GaTa2 (space group P63/mmc) by MACE-MPA-0 (machine-learned potential) -> unit cell volume (Z = 2) 101.9 Å³